DFT results

We ran r2SCAN on LaPdAuIn (space group R3m, No. 160) and found that its number of electrons in occupied 5d states per La atom is 2.1, its barycentre of the filled part of the La 5d band referenced to the Fermi energy is -2.62 eV, its number of electrons in occupied 4f states per La atom is 0.2, its barycentre of the filled part of the La 4f band referenced to the Fermi energy is -2.20 eV, its number of electrons in occupied 4d states per Pd atom is 9.3 and its barycentre of the filled part of the Pd 4d band referenced to the Fermi energy is -3.00 eV.
We ran r2SCAN on MnFe3 (space group P-6m2) and found that its number of electrons in occupied 3d states per Mn atom is 5.7, its barycentre of the filled part of the Mn 3d band referenced to the Fermi energy is -2.44 eV, its number of electrons in occupied 3d states per Fe atom is 6.7 and its barycentre of the filled part of the Fe 3d band referenced to the Fermi energy is -2.78 eV.
We ran r2SCAN+U on Na₃MnSiO₄(BO₃) (space group P2₁/m, No. 11) and found that its number of electrons in occupied 3d states per Mn atom is 4.8, its mean energy of the filled manganese 3d states measured from the valence band edge is -3.74 eV, its number of electrons in occupied 3p states per Si atom is 0.9, its mean energy of the filled silicon 3p states measured from the valence band edge is -3.93 eV, its number of electrons in occupied 2p states per B atom is 1.1 and its mean energy of the filled boron 2p states measured from the valence band edge is -3.78 eV.
We ran r2SCAN on MnCo₂AuN (space group P4/mmm, No. 123) and found that its number of electrons in occupied 2p states per N atom is 4.4 and its barycentre of the filled part of the N 2p band referenced to the Fermi energy is -6.31 eV.
When MgZrInAl (space group Pmmm, No. 47) is calculated with r2SCAN, the number of electrons in occupied 4d states per Zr atom is 3.5, the barycentre of the filled part of the Zr 4d band referenced to the Fermi energy is -1.98 eV, the number of electrons in occupied 5s states per In atom is 1.2, the barycentre of the filled part of the In 5s band referenced to the Fermi energy is -6.44 eV, the number of electrons in occupied 5p states per In atom is 2.5 and the barycentre of the filled part of the In 5p band referenced to the Fermi energy is -3.22 eV.
When ZnGa₁₂Al₇ (space group R3̄, No. 148) is calculated with r2SCAN, the number of electrons in occupied 3d states per Zn atom is 9.9, the barycentre of the filled part of the Zn 3d band referenced to the Fermi energy is -8.02 eV, the number of electrons in occupied 4s states per Ga atom is 1.2, the barycentre of the filled part of the Ga 4s band referenced to the Fermi energy is -5.52 eV, the number of electrons in occupied 4p states per Ga atom is 1.9 and the barycentre of the filled part of the Ga 4p band referenced to the Fermi energy is -4.09 eV.
We ran r2SCAN+rVV10 on C₂H₁₀ClN₂O₂P (space group P2₁, No. 4) and found that its number of electrons in occupied 2p states per C atom is 3.2, its mean energy of the filled carbon 2p states measured from the valence band edge is -4.76 eV, its number of electrons in occupied 1s states per H atom is 0.6, its mean energy of the filled hydrogen 1s states measured from the valence band edge is -6.08 eV, its number of electrons in occupied 3p states per P atom is 1.6 and its mean energy of the filled phosphorus 3p states measured from the valence band edge is -4.73 eV.
When Ba₂Pt₆GeSi (space group C2/m, No. 12) is calculated with r2SCAN, the number of electrons in occupied 4p states per Ge atom is 3.0, the barycentre of the filled part of the Ge 4p band referenced to the Fermi energy is -3.93 eV, the number of electrons in occupied 3p states per Si atom is 2.9 and the barycentre of the filled part of the Si 3p band referenced to the Fermi energy is -4.23 eV.
We ran r2SCAN on T2-MgAl₂C₂ and found that its number of electrons in occupied 3p states per Al atom is 1.7, its number of electrons in occupied 2p states per C atom is 4.0 and its mean energy of the filled carbon 2p states measured from the valence band edge is -2.77 eV.
When Ag₆Zn₅In (space group Cmmm, No. 65) is calculated with r2SCAN, the number of electrons in occupied 4d states per Ag atom is 9.8, the barycentre of the filled part of the Ag 4d band referenced to the Fermi energy is -5.45 eV, the number of electrons in occupied 3d states per Zn atom is 10, the barycentre of the filled part of the Zn 3d band referenced to the Fermi energy is -7.89 eV, the number of electrons in occupied 5s states per In atom is 1.5 and the barycentre of the filled part of the In 5s band referenced to the Fermi energy is -6.27 eV.
We ran r2SCAN+rVV10 on Sn₄SbSe₃ (space group I4/mmm, No. 139) and found that its number of electrons in occupied 5s states per Sn atom is 1.8, its barycentre of the filled part of the Sn 5s band referenced to the Fermi energy is -6.42 eV, its number of electrons in occupied 5p states per Sn atom is 1.9, its number of electrons in occupied 5s states per Sb atom is 1.6, its barycentre of the filled part of the Sb 5s band referenced to the Fermi energy is -9.54 eV and its number of electrons in occupied 5p states per Sb atom is 3.4.
We ran r2SCAN on Hf2CoSn2 (space group C2/m) and found that its number of electrons in occupied 5d states per Hf atom is 3.1, its barycentre of the filled part of the Hf 5d band referenced to the Fermi energy is -2.23 eV, its number of electrons in occupied 3d states per Co atom is 7.9, its barycentre of the filled part of the Co 3d band referenced to the Fermi energy is -1.99 eV, its number of electrons in occupied 5s states per Sn atom is 1.3 and its barycentre of the filled part of the Sn 5s band referenced to the Fermi energy is -8.22 eV.